At the vdW-DF2 level, the rhombohedral ZnRh$_2$Sr (11$\bar{2}$0) surface [R$\bar{3}$m] (10.9 Å film) (remark: doubtful: it includes the strain energy of another functional's geometry) shows a surface formation energy of 1.01 J m⁻².

At the DFT-r2SCAN level, the cubic GaLiK$_2$F$_6$ (111) surface [Fm$\bar{3}$m] (remark: may be polar) shows a surface formation energy of 1.02 J m⁻².

At the DFT-r2SCAN level, the rhodium (111) surface shows a surface formation energy of 2.27 J m⁻².

According to DFT-r2SCAN, the hexagonal TaZrC$_2$ (10$\bar{1}$3) surface [P6$_3$/mmc] has a surface formation energy of 2.53 J m⁻².